DFT results

Cd4Bi6O13 (space group Amm2) (in the Ca4Bi6O13 lattice) was studied in PBEsol, where its lowest optical-branch frequency at the BZ center (negative for an imaginary mode) equals 44.89 cm^-1, its direction-averaged optical dielectric constant equals 6.359 and its long-wavelength refractive index n∞ averaged over polarisation directions equals 2.522.
Within r²SCAN, hexagonal potassium lithium sulphate is found to have a largest component of the Pockels tensor of 1.36 pm/V, a largest product of the cubed refractive index and the Pockels coefficient of 4.42 pm/V and a largest n³r divided by the dielectric constant along the field of 0.84 pm/V.
RbAu(IO3)4 (space group C2) was studied in r²SCAN, where its energy offset between the first and second valence bands equals 0.05 eV.
GaAl2N3 (space group Cm) was studied in r²SCAN, where its bandgap pressure coefficient αP equals 38.9 meV/GPa, its theoretical band gap volume deformation potential equals -8.04 eV, its theoretical volume deformation potential of the minimum direct band gap equals -8.04 eV and its K equals 207 GPa.
SrRu2IrGa4 (space group R-3m) was studied in r²SCAN, where its G-modulus equals 55.1 GPa, its Young's modulus (Y) equals 141 GPa, its Poisson's ratio (μ) equals 0.28, its volumetric mass density equals 8.87 g/cc, its K equals 100 GPa and its universal anisotropic index equals 1.1.
HfCuSn (space group P6_3mc) was studied in r²SCAN, where its elastic constant C11 equals 213 GPa, its elastic constant C12 equals 90.5 GPa, its elastic constant C13 equals 71.0 GPa, its elastic constant C33 equals 160 GPa and its elastic constant C44 equals 77.5 GPa.
Within r²SCAN, RbZn2(BO3)Br2 (space group R32) is found to have an energy above the convex hull of 0.0 meV atom⁻¹, an energy of cohesion of 4.27 eV atom⁻¹ and a volumetric mass density of 3.42 g/cc.
ordered CuAlSe0.5S0.5Te (space group C2) was studied in PBEsol+D3 (remark: doubtful: it includes the strain energy of another functional's geometry), where its formation energy per atom equals -0.46 eV atom⁻¹.
Mn3Cu5 (space group P2/m) (in the Mn3Pd5 lattice) was studied in HSE06, where its theoretical bandgap equals 0.00 eV.
FePt4 (space group R-3m) was studied in r²SCAN, where its μ_0M_s equals 0.64 T and its spin polarization at the Fermi level equals 0.0 %.
NbV2Ru3 (space group P4/mmm) was studied in r²SCAN, where its spectral reflectance R(λ) at 450 nm equals 65 %, its spectral reflectance R(λ) at 550 nm equals 63 %, its spectral reflectance R(λ) at 633 nm equals 62 % and its spectral reflectance R(λ) at 650 nm equals 61 %.
Within r2SCAN+U, potassium manganate(V) (space group P2_13) is found to have a magnetic moment of 0.25 μ_B/atom.